DFT results

Cs<sub>2</sub>PdH<sub>4</sub> in P4<sub>2</sub>/mnm by r2SCAN+rVV10 => mean on-site interatomic force constant (IFC) for Cs 28 N/m, mean on-site interatomic force constant (IFC) for Pd 290 N/m, mean on-site interatomic force constant (IFC) for H 75 N/m
monoclinic samarium oxymolybdate by r²SCAN => mean on-site interatomic force constant (IFC) for Sm 216 N/m, mean on-site interatomic force constant (IFC) for Mo 781 N/m, mean on-site interatomic force constant (IFC) for O 215 N/m
HgCr2S4 in Fd-3m by r²SCAN => mean on-site interatomic force constant (IFC) for Hg 79 N/m, mean on-site interatomic force constant (IFC) for Cr 189 N/m, mean on-site interatomic force constant (IFC) for S 150 N/m
Sr<sub>2</sub>EuCu<sub>2</sub>GaO<sub>7</sub> in Ima2 by r²SCAN => mean on-site interatomic force constant (IFC) for Sr 111 N/m, mean on-site interatomic force constant (IFC) for Eu 189 N/m, mean on-site interatomic force constant (IFC) for Cu 226 N/m, mean on-site interatomic force constant (IFC) for Ga 355 N/m, mean on-site interatomic force constant (IFC) for O 159 N/m
CdZn2O3 in Cc by r²SCAN => mean on-site interatomic force constant (IFC) for Cd 154 N/m, mean on-site interatomic force constant (IFC) for Zn 168 N/m, mean on-site interatomic force constant (IFC) for O 186 N/m
Mg<sub>4</sub>NF<sub>5</sub> in C2/m by r²SCAN => mean on-site interatomic force constant (IFC) for Mg 180 N/m, mean on-site interatomic force constant (IFC) for N 285 N/m, mean on-site interatomic force constant (IFC) for F 102 N/m
WTe2 in P-6m2 by r2SCAN+rVV10 => mean on-site interatomic force constant (IFC) for W 284 N/m, mean on-site interatomic force constant (IFC) for Te 175 N/m
InVF<sub>3</sub> in Pm-3m by r2SCAN+U => mean on-site interatomic force constant (IFC) for In 25 N/m, mean on-site interatomic force constant (IFC) for V 229 N/m, mean on-site interatomic force constant (IFC) for F 79 N/m